First-principles data

Task: estimate the PET-OMat-S (machine-learned potential) result for ScPtF6 in P-1.
Answer: Hill-averaged shear modulus G$_H$ 18.41 GPa, Young's modulus E in the Hill approximation 40.65 GPa, ν (Hill average) 0.104, longitudinal sound speed in the polycrystalline material 2.920 km s⁻¹, polycrystalline shear wave velocity 1.941 km s⁻¹ and Debye temperature Θ$_D$ from the average sound velocity 256.0 K

Task: estimate the PBEsol result for SnPb$_2$MgTeS$_3$ in Pm.
Answer: Hill-averaged shear modulus G$_H$ 21.87 GPa, Young's modulus E in the Hill approximation 56.68 GPa, largest normal-mode wavenumber at the simulation cell's Brillouin-zone center 250.1 1/cm, mixing energy relative to MgPb$_2$SnTe$_4$ and MgPb$_2$SnS$_4$ in the P2/m structure 27.40 meV per atom, ν (Hill average) 0.296 and longitudinal sound speed in the polycrystalline material 3.446 km s⁻¹

Task: estimate the PBEsol result for CaYLiS3 in C2/m.
Answer: Hill-averaged shear modulus G$_H$ 36.97 GPa, Young's modulus E in the Hill approximation 92.43 GPa, ν (Hill average) 0.250, longitudinal sound speed in the polycrystalline material 5.947 km s⁻¹ and polycrystalline shear wave velocity 3.432 km s⁻¹

Q: What does EAM (force field) give for Pd5AgAu2 in Cmmm?
A: The Hill-averaged shear modulus G$_H$ is 39.89 GPa, the Young's modulus E in the Hill approximation is 111.1 GPa, the largest normal-mode wavenumber at the simulation cell's Brillouin-zone center is 189.5 1/cm, the mixing energy relative to Pd$_5$Ag$_3$ and Pd$_5$Au$_3$ in the Cmmm structure is -6.950 meV per atom, the ν (Hill average) is 0.393 and the longitudinal sound speed in the polycrystalline material is 4.035 km s⁻¹.